First-principles data

crystal, space group, theory, result
LaBiO₂S, "P3m1, #156", DFT-r2SCAN, elastic tensor component C11 155 GPa; elastic tensor component C12 76.7 GPa; elastic tensor component C13 77.1 GPa; elastic tensor component C33 162 GPa; elastic tensor component C44 50.1 GPa; elastic tensor component C14 -4.6 GPa
CaV2O6, C2/m, DFT-r2SCAN, elastic tensor component C44 62.6 GPa; elastic tensor component C55 35.8 GPa; elastic tensor component C66 20.7 GPa; elastic tensor component C15 -22.1 GPa; elastic tensor component C25 -1.0 GPa; elastic tensor component C35 -24.1 GPa